{"formula": "rhombohedral YZrP2", "sg": "#166", "case": "(10-10) surface plane, slab thickness = 7.7 Å", "xc": "r2SCAN", "DOS near EF (about ±0.2 eV) [states/eV per atom]": 0.629}
{"formula": "Ta4CuGa", "sg": "I422", "xc": "WC", "DOS near EF (about ±0.2 eV) [states/eV per atom]": 0.676}
{"formula": "TaB2", "sg": "R-3m", "xc": "LDA", "DOS near EF (about ±0.2 eV) [states/eV per atom]": 0.415, "avg. Fermi velocity vF [10⁵ m/s]": 5.593}
{"formula": "hexagonal Fe4SnC2Se", "sg": "#187", "case": "in the V4SnC2Se lattice", "xc": "PBEsol", "DOS near EF (about ±0.2 eV) [states/eV per atom]": 0.919, "spin polarisation near the Fermi level [%]": -36.03, "largest on-site spin moment [Bohr magnetons]": 1.543}
{"formula": "tetragonal ZrCuAg2", "sg": "#119", "case": "in the ZrAuAg2 lattice", "xc": "WC", "DOS near EF (about ±0.2 eV) [states/eV per atom]": 0.741, "avg. Fermi velocity vF [10⁵ m/s]": 3.773}
{"formula": "orthorhombic Fe2PdAl2B2", "sg": "#65", "case": "-2.4% isotropic strain within the (001) plane", "xc": "LDA", "DOS near EF (about ±0.2 eV) [states/eV per atom]": 0.528, "spin polarisation near the Fermi level [%]": -13.76, "largest on-site spin moment [Bohr magnetons]": 0.889}
{"formula": "B11 TiAu", "sg": "#129", "case": "under uniaxial strain of +1.6% in the [001] direction", "xc": "HSEsol", "DOS near EF (about ±0.2 eV) [states/eV per atom]": 0.384, "avg. Fermi velocity vF [10⁵ m/s]": 5.879}
{"formula": "β-dimolybdenum nitride", "xc": "HSE06", "DOS near EF (about ±0.2 eV) [states/eV per atom]": 0.524}
{"formula": "PdAu4Ag3", "case": "(100) film, about 10 Å thick ({110} on the underlying tetragonal axes), with Cu for the outermost Ag", "xc": "r2SCAN", "DOS near EF (about ±0.2 eV) [states/eV per atom]": 0.246}
{"formula": "rhombohedral TiTaW2Mo4", "sg": "#166", "xc": "HSE06", "DOS near EF (about ±0.2 eV) [states/eV per atom]": 0.546}
{"formula": "orthorhombic Pd3Au3In2", "sg": "#47", "xc": "TPSS", "remark": "doubtful: the k-mesh, or the interpolation on it, may be too coarse", "DOS near EF (about ±0.2 eV) [states/eV per atom]": 0.367}
{"formula": "hexagonal calcium iridate", "sg": "#182", "case": "+1.5% isotropic strain within the (0001) plane", "xc": "OFR2", "DOS near EF (about ±0.2 eV) [states/eV per atom]": 0.561, "average in-plane stress (tensile positive) [GPa]": 2.722}
{"formula": "orthorhombic ordered Ta1.5Nb0.5CN", "sg": "#25", "xc": "LDA (VWN)", "DOS near EF (about ±0.2 eV) [states/eV per atom]": 0.531}
{"formula": "rhombohedral VCr4Mo2", "sg": "#166", "xc": "r2SCAN", "DOS near EF (about ±0.2 eV) [states/eV per atom]": 0.548}
{"formula": "hexagonal Ti4ZnC2Sb", "sg": "#187", "xc": "HSE06", "DOS near EF (about ±0.2 eV) [states/eV per atom]": 0.393}
{"formula": "Sc2ZrNiAu2Al3", "case": "slab cut parallel to the (010) plane, thickness ≈ 12 Å, indexed as {10-10} in the underlying hexagonal cell", "xc": "PBEsol", "DOS near EF (about ±0.2 eV) [states/eV per atom]": 0.697}
{"formula": "hexagonal ordered BaZnGe0.5Sn0.5", "sg": "#187", "case": "under uniaxial strain of -1.5% in the [0001] direction", "xc": "PBEsol", "DOS near EF (about ±0.2 eV) [states/eV per atom]": 0.289, "uniaxial stress (tension positive) [GPa]": -0.808}
{"formula": "TaW3", "sg": "Immm", "xc": "rev-vdW-DF2", "DOS near EF (about ±0.2 eV) [states/eV per atom]": 0.373, "avg. Fermi velocity vF [10⁵ m/s]": 7.788}
{"formula": "La4Hf", "sg": "R-3m", "case": "at 2 GPa", "xc": "HISS", "DOS near EF (about ±0.2 eV) [states/eV per atom]": 1.130}
{"formula": "trigonal ordered ReSe1.5Te0.5", "sg": "#156", "xc": "LAK", "DOS near EF (about ±0.2 eV) [states/eV per atom]": 0.957}
{"formula": "tetragonal ZrFe2In5", "sg": "#139", "xc": "r2SCAN", "DOS near EF (about ±0.2 eV) [states/eV per atom]": 0.503, "spin polarisation near the Fermi level [%]": -52.51, "largest on-site spin moment [Bohr magnetons]": 2.633}
{"formula": "orthorhombic Y2CuGe6", "sg": "#38", "case": "under uniaxial strain of -1% in the [010] direction", "xc": "r2SCAN", "DOS near EF (about ±0.2 eV) [states/eV per atom]": 0.206, "elastic strain energy [meV/atom]": 0.912, "uniaxial stress (tension positive) [GPa]": -1.460}
{"formula": "tetragonal NbNi2Si2", "sg": "#139", "xc": "BLYP", "DOS near EF (about ±0.2 eV) [states/eV per atom]": 0.605}
{"formula": "tetragonal Pb4HgTe5", "sg": "#139", "case": "+2% isotropic strain within the (001) plane", "xc": "TM", "remark": "doubtful: the average over energy may be far from the value at the Fermi level itself, and can even change the other way", "DOS near EF (about ±0.2 eV) [states/eV per atom]": 0.175}
{"formula": "hexagonal TiCoGe", "sg": "#194", "xc": "r2SCAN", "DOS near EF (about ±0.2 eV) [states/eV per atom]": 0.819, "energy per atom referenced to the P-62m structure [meV/atom]": 94.14}
{"formula": "tetragonal manganese distannide", "sg": "#123", "experimental value": "MnSn2 (I4/mcm): ordered moment = 2.33 μB (for Mn)", "xc": "WC", "remark": "not the ground state", "DOS near EF (about ±0.2 eV) [states/eV per atom]": 0.746, "avg. Fermi velocity vF [10⁵ m/s]": 5.082, "spin polarisation near the Fermi level [%]": -28.19, "largest on-site spin moment [Bohr magnetons]": 3.323}
{"formula": "hexagonal In2N", "sg": "#186", "xc": "r2SCAN", "DOS near EF (about ±0.2 eV) [states/eV per atom]": 0.220}
{"formula": "tetragonal PtAu8", "sg": "#139", "xc": "HSE06", "DOS near EF (about ±0.2 eV) [states/eV per atom]": 0.236}
{"formula": "B2 cobalt monosilicide", "case": "under uniaxial strain of +1.6% in the [001] direction", "xc": "N12", "DOS near EF (about ±0.2 eV) [states/eV per atom]": 0.871, "avg. Fermi velocity vF [10⁵ m/s]": 2.724, "spin polarisation near the Fermi level [%]": -48.70, "largest on-site spin moment [Bohr magnetons]": 0.454, "elastic strain energy [meV/atom]": -1.423, "uniaxial stress (tension positive) [GPa]": -1.129}
{"formula": "orthorhombic Ta4Pd", "sg": "#69", "case": "in the Ta4Ni lattice", "xc": "PBEsol", "DOS near EF (about ±0.2 eV) [states/eV per atom]": 1.020}
{"formula": "rhombohedral CaCuF6", "sg": "#148", "case": "(0001) in-plane biaxial strain of +1.6%, no out-of-plane cell relaxation", "xc": "r2SCAN", "remark": "doubtful: the average over energy may be far from the value at the Fermi level itself, and can even change the other way", "DOS near EF (about ±0.2 eV) [states/eV per atom]": 0.660}
{"formula": "tetragonal HfZrCN", "sg": "#109", "xc": "PBEsol", "DOS near EF (about ±0.2 eV) [states/eV per atom]": 0.231, "G_VRH [GPa]": 193.6, "E_Hill [GPa]": 465.2, "single-crystal elastic constant C11 [GPa]": 573.3, "single-crystal elastic constant C12 [GPa]": 109.0, "single-crystal elastic constant C13 [GPa]": 106.3}